DFT results

| Compound | Space group | Method | Remark | Result |
|---|---|---|---|---|
| MnSe | P63/mmc | r2SCAN+rVV10 | - | unit cell volume (Z = 4) 156.4 Å³ |
| Ga₂AlP₂N | I4̄m2 | DFT (PBEsol) | - | conventional cell volume (12 atoms) 203.5 Å³ |
| K3LiRhO4 | C2/c | DFT (r2SCAN) | - | unit cell volume (36 atoms) 579.2 Å³ |
| Na2InTiS4 | P2/m | DFT (r2SCAN) | - | unit cell volume 160.0 Å³; number of formula units Z 1 |
| Ti₂CuAl | P3m1 | PBE+rVV10L | - | conventional cell volume 62.19 Å³; number of formula units Z 1 |
| ordered GaTe₀.₅Se₀.₅ | P6₃mc | r2SCAN+D3(BJ) | - | unit cell volume 219.6 Å³; number of atoms in the cell 8 |
| Ge3MoN4 | R3m | DFT (r2SCAN) | - | unit cell volume (hexagonal axes, 24 atoms) 302.2 Å³ |
| Pt₃Ni₃Cd₂ | Pmmm | DFT (r2SCAN) | - | unit cell volume (8 atoms) 116.1 Å³; volume per atom 14.51 Å³ |
| MnPtNi2 | Pmmm | DFT (PBEsol) | not the ground state | cell volume 48.43 Å³; number of formula units Z 1; volume per atom 12.11 Å³ |
| Ti2CN | P4/mmm | DFT (r2SCAN) | - | unit-cell volume (4 atoms) 39.12 Å³ |
| Cu2Al2S3Te | C2 | DFT (r2SCAN) | - | unit cell volume 325.8 Å³; number of formula units Z 2; volume per atom 20.36 Å³ |
| Cs₅PtO₂Se | P4/mmm | r2SCAN+rVV10 | - | unit cell volume 324.8 Å³; number of formula units Z 1 |
| NaLiTaNbO₆ | R3 | MACE-MPA-0 (machine-learned potential) | - | volume of the unit cell (hexagonal axes) 354.9 Å³; number of formula units Z 3; volume per atom 11.83 Å³ |
| KBi₅S₈ | Cm | r2SCAN+rVV10 | - | volume of the unit cell (Z = 2) 796.3 Å³; volume per atom 28.44 Å³ |
| RbGeBr₃ | Pna2₁ | r2SCAN+rVV10 | - | volume of the unit cell (20 atoms) 677.4 Å³; volume per atom 33.87 Å³ |
| Ti₄SiN₂ | Cmcm | r2SCANh | - | unit-cell volume 335.2 Å³; number of formula units Z 4; volume per atom 11.97 Å³ |